First-principles data

* monoclinic RbTi2Cl7 in P21/m: r²SCAN+U+rVV10 net magnetic moment μ 0.00 μB per atom
* 6H-Ba3NiRu2O9: r²SCAN+U B/G ratio 2.05, longitudinal wave velocity 5.49 km s⁻¹, transverse elastic wave velocity v_t 2.99 km s⁻¹, average sound velocity 3.33 km s⁻¹, T_D 416 K, minimum phonon thermal conductivity 1.1 W m-1 K-1
* tetragonal Ca2Pt4ZnSi3 in P-4m2: r²SCAN plasma frequency ω_p 4.66 eV, root-mean-square Fermi velocity 5.65 ×10⁵ m/s, ρ_0 × λ 13.3 ×10⁻¹⁶ Ω m², minimum plasma frequency 3.50 eV, max. plasma freq. 5.14 eV, product of resistivity and electron mean free path along the most favourable axis 10.7 ×10⁻¹⁶ Ω m²
* defect chalcopyrite cadmium indium telluride in I-4: r²SCAN+rVV10 principal component of the electric field gradient at the cadmium site -0.58 ×10²¹ V/m², asymmetry parameter of the electric field gradient at Cd 0.00, principal component of the electric field gradient at the tellurium site -24.3 ×10²¹ V/m², asymmetry parameter of the electric field gradient at Te 0.59
* UB4 in P4/mbm: r²SCAN C_abs/V of a small sphere in water (400–700 nm) 15 μm²/μm³, C_abs/V of a small sphere in water (700–1350 nm) 4.6 μm²/μm³
* TaRh2Zn in Pmmm: HSE06 minimum optical phonon frequency ω_min at the Γ point (imaginary modes negative) 101.6 cm^-1
* epsilon-molybdic anhydride: r²SCAN+rVV10 calculated band-gap energy 2.33 eV; vs experiment: MoO3 (Pnma): optical gap 3.05 eV
* orthorhombic Au4Ga4Sn3 in Immm, Mössbauer signal from 119Sn nuclei: r²SCAN average isomer shift relative to CaSnO3 or SnO2 2.89 mm/s
* tetragonal La2RhPd in P4/mmm: rSCAN calculated band-gap energy 0.00 eV
* tetragonal titanium monosulphide (TiS) in I41md, (1 1 0) surface, thickness t = 11.3 Å: HISS (remark: doubtful: it includes the strain energy of another functional's geometry) γ_surf 1.52 J m⁻²
* hexagonal Pt2SnSb in P-6m2: r²SCAN (remark: metallic, and in good metals electrons carry most of the heat) B/G ratio 3.29, longitudinal wave velocity 3.98 km s⁻¹, transverse elastic wave velocity v_t 1.85 km s⁻¹, average sound velocity 2.08 km s⁻¹, T_D 227 K, minimum phonon thermal conductivity 0.57 W m-1 K-1
* orthorhombic tungstia(1 1 0) slab in Pbcn, WO0.5 (out of WO) termination above 0.5 O (out of WO) and 2 O, from the bulk band edges: HSE06 surface ionisation energy 9.37 eV